Computed values

## rhombohedral NaGeP [R3m]
r2SCAN results
mean electron mass: 0.28 electron masses

## rhombohedral ordered Mg0.5Zn0.5Se [R-3m]
r2SCAN results
mean electron mass: 0.24 electron masses

## dolomite (CaMgC2O6), (0001) in-plane biaxial strain of -1%
r2SCAN results
remark: doubtful
mean electron mass: 2.04 electron masses

## orthorhombic BaSrZn2O2S2 [Amm2]
PBEsol results
mean electron mass: 0.42 electron masses

## orthorhombic BaSiH2 [Pnma]
r2SCAN results
mean electron mass: 0.44 electron masses

## monoclinic cadmium indium telluride Cd7In2Te10 [C2]
r2SCAN+rVV10 results
mean electron mass: 0.13 electron masses

## tetragonal Cd2BeSi2O7 [P-42_1m]
r2SCAN results
mean electron mass: 0.38 electron masses

## trigonal cuprous iodide [P3m1]
r2SCAN+D4 results
mean electron mass: 0.26 electron masses
observed: CuI (F-43m): electron mass 0.33 m_e (weighted average over directions)

## trigonal cadmium metaarsenate [P-31m]
r2SCAN results
mean electron mass: 0.27 electron masses

## antifluorite disodium selenide, under 1 GPa pressure
vdW-DF results
mean electron mass: 0.26 electron masses

## ScBiGa2O6 [R3]
WC results
remark: doubtful
mean electron mass: 0.68 electron masses

## trigonal scandium gallium aluminum nitride ScGaAlN3 [P3m1], same cell size and shape as ScInAlN3
r2SCAN results
mean electron mass: 0.51 electron masses

## tetragonal ordered Mg0.5Zn0.5O [P-4m2]
r2SCAN results
mean electron mass: 0.29 electron masses

## cadmium(II) telluride
r2SCAN results
mean electron mass: 0.09 electron masses
observed: electron mass 0.11 m_e (298 K)

## soda niter (NaNO3), under 5 GPa pressure
SCAN results
remark: doubtful
mean electron mass: 2.81 electron masses

## AlInSb2 [P-4m2]
PBEsol results
mean electron mass: 0.04 electron masses